Crystal	Symmetry	Method	Result
Au2CuIn	Pmmm	PBE	unit cell volume 69.96 Å³; number of atoms in the cell 4
delafossite PdCoO2	-	BLYP	unit cell volume (hexagonal axes, Z = 3) 132.2 Å³; volume per atom 11.02 Å³
monoclinic GaIn5As2Sb4	#8	HSE06	unit cell volume (24 atoms) 759.8 Å³; volume per atom 31.66 Å³
trigonal BiTeAt	#164	rev-vdW-DF2	unit cell volume (Z = 2) 236.9 Å³
rhombohedral Li3SCl	#160	r2SCAN	unit cell volume (hexagonal axes, 30 atoms) 524.4 Å³
monoclinic C16H14O4	#9	r2SCAN+rVV10	unit cell volume (Z = 4) 1217 Å³; volume per atom 8.950 Å³
hexagonal Bi3GaSc2	#187	PBE	unit cell volume 173.2 Å³; number of formula units Z 1
orthorhombic In2RhGd	#63	r2SCAN	unit cell volume (Z = 4) 349.9 Å³
cubic Sn3BaTe4	#221	PBEsol	unit cell volume 273.0 Å³; number of formula units Z 1
tetragonal GaZnNb	#129	r2SCAN	unit cell volume (Z = 2) 93.16 Å³
tetragonal Sn3Zn4Sr2Ge	#115	r2SCAN	unit cell volume 233.6 Å³; number of formula units Z 1
tetragonal Zn2SeTe	#115	PBEsol	unit cell volume 100.2 Å³; number of formula units Z 1; volume per atom 25.05 Å³